Computed values

- tetragonal RuO2(110) deposited on cubic Sc3InN(100): r2SCAN+rVV10 work of separation 6.09 J/m², shortest distance across 2.08 Å, contact potential 2.11 eV
- tetragonal Ba2HfS4(110) deposited on hexagonal WS2(0001): r2SCAN+rVV10 work of separation 0.22 J/m², shortest distance across 3.16 Å, interface dipole 0.15 eV
- hexagonal Ti3Al(10-10) deposited on tetragonal ZrSiO4(110): r2SCAN+rVV10 (remark: this method failed a lab check: work of separation) work of separation 2.13 J/m²
- hexagonal Zr(0001) deposited on cubic Co(111): r2SCAN+rVV10 work of separation 4.54 J/m², shortest distance across 2.48 Å, contact potential -0.83 eV
- tetragonal Mo5Si3(110) deposited on rhombohedral Sb(01-15): r2SCAN+rVV10 work of separation 2.12 J/m², shortest distance across 2.61 Å, contact potential 0.479 eV
- orthorhombic Ni2Si(001) deposited on cubic CuI(100), coincidence cell 2: r2SCAN+rVV10 (remark: this method failed a lab check: work of separation) work of separation 1.19 J/m²
- I-42d CuInSe2(101) on I4/mmm Ba2ZrO4(110): r2SCAN+rVV10 work of separation 1.09 J/m², shortest distance across 2.06 Å, interface dipole 1.21 eV
- R-3m LaCuO2(01-12) on P63/mmc MoTe2(0001): r2SCAN+rVV10 work of separation 0.398 J/m², shortest distance across 3.09 Å, interface dipole -0.174 eV